| Crystal | Symmetry | System | Functional | Result |
|---|---|---|---|---|
| monoclinic MgP2O6(010) slab | C2/c | outermost layer 2 O, subsurface Mg, from the bulk band edges | r²SCAN | conduction band minimum below the vacuum level 3.26 eV |
| tetragonal Sr2RhAu3Ge4 | P-4m2 | - | r²SCAN | intensity reflection coefficient at 450 nm 42 %; intensity reflection coefficient at 550 nm 50 %; intensity reflection coefficient at 633 nm 62 %; intensity reflection coefficient at 650 nm 63 % |
| hexagonal Ti5NbSn3 | P6_3/mcm | - | r²SCAN | max. atomic-sphere spin moment ms 0.66 μB |
| tetragonal GaRuSbO6 | P4_2nm | - | r²SCAN | electron density-of-states effective mass 9.2 m0; CB effective density of states at 300 K 7e+20 per cm³; ΔE to next CB (same spin) 0.00 eV; effective hole mass 2.3 m0; DOS effective mass m*_DOS (holes) 5.7 m0; Nv at 300 K 3.4e+20 per cm³ |
| monoclinic K3VO(CO3)(O2)2 | Cm | at 300 K | r²SCAN | third-order anharmonic force in classically sampled thermal configurations as a percent of the harmonic force 16 |
| rhombohedral Ba7Ti2Ta4O21 | R-3m | - | r²SCAN | nearest-neighbour Ta–O distance 1.85 angstrom; nearest-neighbour Ti–O distance 1.85 angstrom; nearest-neighbour Ba–O distance 2.67 angstrom |
| tetragonal Zr2TiRu3 | P4/mmm | - | r²SCAN | Zr 4d projected DOS at the Fermi level (states/eV per Zr atom) 0.22; Ti 3d projected DOS at the Fermi level (states/eV per Ti atom) 0.29; Ru 4d projected DOS at the Fermi level (states/eV per Ru atom) 0.15 |
| β1-Ni3Si | - | - | vdW-DF3-opt2 | c33 324 GPa; c44 134 GPa; c66 134 GPa |
| LaCo2Ge2 | I4/mmm | - | r²SCAN | mean formation energy of a set of vacancies 1.93 eV |
| monoclinic Mg2Rh3O8 | C2/m | at 300 K | r²SCAN | phonon frequency below which 50% of the heat is carried for a grain size of 100 nm 97 cm^-1; phonon frequency below which 90% of the heat is carried for a grain size of 100 nm 208 cm^-1 |
| monoclinic KSb2O4(PO4) | C2/c | - | HSE | theoretical minimum direct band gap 4.49 eV; bandgap calculated with spin–orbit coupling (SOC) 4.42 eV; theoretical direct band gap with SOC 4.49 eV |
| orthorhombic BaMo2F8 | Immm | - | r²SCAN+U | incompressibility 59 GPa |